| Compound | Space group | Theory | Result |
|---|---|---|---|
| AgCO2 | P21/c | r2SCAN | unit-cell volume (16 atoms) 194.6 Å³; volume per atom 12.16 Å³ |
| hexagonal SrBr2 | #194 | PBEsol | unit-cell volume (Z = 2) 172.0 Å³ |
| triclinic CdZnZr4S | #2 | MACE-MPA-0 (machine-learned potential) | unit-cell volume (Z = 2) 290.7 Å³ |
| cubic AlGaNi2 | #225 | PBEsol | unit-cell volume 188.3 Å³; number of atoms in the cell 16 |
| Na2CoSnO4 | P2/m | HSE06 | unit-cell volume 91.44 Å³; number of formula units Z 1 |
| tetragonal Rb2GeBr2I2 | #139 | LAK | unit-cell volume 564.4 Å³; number of atoms in the cell 14 |
| trigonal CaKSbI6 | #149 | HSE06 | unit-cell volume (Z = 1) 424.3 Å³; volume per atom 47.14 Å³ |
| trigonal WTaSe3Te | #156 | rev-vdW-DF2 | unit-cell volume 138.2 Å³; number of atoms in the cell 6; volume per atom 23.03 Å³ |
| orthorhombic PbIBr | #62 | r²SCAN+rVV10 | unit-cell volume 392.8 Å³; number of atoms in the cell 12 |
| orthorhombic NaAs | #19 | r²SCAN+rVV10 | unit-cell volume (16 atoms) 378.4 Å³; volume per atom 23.65 Å³ |
| monoclinic Ca4Te3S | #13 | r²SCAN+rVV10 | unit-cell volume 473.8 Å³; number of formula units Z 2; volume per atom 29.61 Å³ |
| In2Cu | P-3m1 | WC | unit-cell volume 60.76 Å³; number of atoms in the cell 3; volume per atom 20.25 Å³ |
| Ho2Ru3Ge5 | Ibam | r2SCAN | unit-cell volume (40 atoms) 694.4 Å³; volume per atom 17.36 Å³ |
| monoclinic PbCdMg3SeTe4 | #8 | LDA | unit-cell volume 679.6 Å³; number of formula units Z 2 |
| SrLa4Pt4 | I4/m | r²SCAN+D3(BJ) | unit-cell volume (18 atoms) 541.6 Å³ |
| monoclinic GeFBr | #12 | LDA | unit-cell volume (12 atoms) 260.0 Å³ |